DFT results

HSE06+D3 run on Ga2SeS in #8, -2% uniaxial strain along [100] finished: longest distance from S to its first shell of neighbours = 2.369 Å, mean transverse strain = 1.652 %
r²SCAN run on Cu4Zr2Se3S3 in #8, -3% biaxial strain in the (001) plane finished: longest distance from S to its first shell of neighbours = 2.798 Å, strain normal to the (001) plane = 2.618 %
r²SCAN+D3(BJ) run on thiourea (CH4N2S) phase VI, at 3 GPa finished: longest distance from S to its first shell of neighbours = 1.706 Å, change in volume = -13.28 %
r²SCAN run on alpha-SnS in #62, +1% biaxial strain in the (100) plane finished: longest distance from S to its first shell of neighbours = 2.648 Å, strain normal to the (100) plane = -0.707 %